First-principles data

Within r²SCAN+rVV10, LiPtZn2 (space group Fm-3m) is found to have a cell volume V (16 atoms) of 217.1 Å³.
Ge3SnSe2Te2 (space group P4mm) was studied in DFT (PBEsol), where its cell volume V equals 202.0 Å³ and its number of formula units Z equals 1.
Within HSE06+D3, MgCr2O4 (space group Cmcm) is found to have a cell volume V of 254.2 Å³ and a number of atoms in the cell of 28.
Nb2N (space group P63/mmc) was studied in DFT-LDA, where its cell volume V equals 77.72 Å³, its number of atoms in the cell equals 6 and its volume per atom equals 12.95 Å³.
Ta2SSe3 (space group Pm) was studied in PBE+D3(BJ), where its cell volume V equals 123.8 Å³, its number of formula units Z equals 1 and its volume per atom equals 20.64 Å³.
Within MACE-MPA-0 (machine-learned potential), Na2CdCl4 (space group Cmmm) is found to have a cell volume V of 368.3 Å³ and a number of formula units Z of 2.
La2CdHgSi2 (space group C2) was studied in DFT (PBEsol), where its cell volume V equals 290.4 Å³ and its number of formula units Z equals 2.
YTaMo3W (space group R3m) was studied in DFT (PBE), where its cell volume V (hexagonal axes, Z = 3) equals 333.9 Å³.
Nb2CoNi3 (space group P63/mmc) was studied in r2SCAN meta-GGA, where its cell volume V equals 153.4 Å³ and its number of atoms in the cell equals 12.
MgAu4P2 (space group P42/mnm) was studied in MACE-MPA-0 (machine-learned potential), where its cell volume V (14 atoms) equals 268.1 Å³ and its volume per atom equals 19.15 Å³.
Within vdW-DF, Lu2O3 (space group P-3m1) is found to have a cell volume V of 67.85 Å³ and a number of atoms in the cell of 5.
Within r2SCAN meta-GGA, VW2Cr (space group P4/mmm) is found to have a cell volume V of 56.12 Å³, a number of atoms in the cell of 4 and a volume per atom of 14.03 Å³.